DFT results

Formula; Symmetry; Theory; Result
TaNbMo2; P4/mmm; LDA; unit-cell volume (4 atoms) 63.84 Å³
MgAu2SnSe4; I-4; PET-MAD-S 1.6 (machine-learned potential); unit-cell volume (16 atoms) 429.5 Å³